Calculated properties

With r2SCAN+rVV10, we obtain for C₃₂H₂₀N₄ (P1̄, #2) a volume of 10 Å³/atom. With HSE06+SOC, we obtain for holes in Cd₅TeS₄ (I4̄m2, #119) a Seebeck coefficient at 600 K (doping 1e+18 per cm³) of 648 μV/K, a Seebeck coefficient at 600 K (doping 1e+19 per cm³) of 452 μV/K, a Seebeck coefficient at 600 K (doping 1e+20 per cm³) of 271 μV/K and a Seebeck coefficient at 600 K (doping 1e+21 per cm³) of 92 μV/K.